Crystal  Symmetry  Functional  Result
BaEuS$_6$ (barium europium sulfide)  P-4, no. 81  PET-OMat, quasi-harmonic to first order (on a structure that the potential relaxed and DFT didn't)  MLIP-predicted CLTE at room temperature, averaged over the three axes 30.2 ×10⁻⁶ K⁻¹; Grüneisen parameter γ at room temperature (MLIP) 2.02; MLIP-predicted coefficient of thermal expansion α$_a$ at room temperature 21.9 ×10⁻⁶ K⁻¹; coefficient of thermal expansion in the b direction at room temperature calculated with a machine learning interatomic potential 21.9 ×10⁻⁶ K⁻¹; thermal expansion coefficient along the c axis at room temperature from a machine-learned potential 47.0 ×10⁻⁶ K⁻¹
intermetallic Pd$_7$Ga$_3$  C2/m, no. 12  a learned potential, quasi-harmonic to first order, on a structure that the potential relaxed and DFT didn't  MLIP-predicted CLTE at room temperature, averaged over the three axes 11.8 ×10⁻⁶ K⁻¹; mean linear thermal expansion coefficient from 300 to 1000 K predicted by a machine-learning potential 12.1 ×10⁻⁶ K⁻¹; Grüneisen parameter γ at room temperature (MLIP) 2.24; thermal pressure coefficient at room temperature from a machine-learning potential 6.15 MPa/K